DFT results

DFT-LDA gives Pb3Si2C3 (space group P3m1) a unit cell volume (Z = 1) of 133.7 Å³ and a volume per atom of 16.72 Å³.